[r²SCAN+U fit to orders, Monte Carlo] orthorhombic LuNiO₃: Curie temperature from energy mapping = 568 K